According to HSEsol+SOC, Sb2 Sn1 Sr2(100) in P4/mbm, no. 127 (slab thickness = 12.3 Å) has a work function of 2.96 eV.
According to r²SCAN, Al3 Ca2 Ni1(101̄1) in P6₃/mmc, no. 194 (top layer Ca, then Ca and 2 Al) has a work function of 2.19 eV.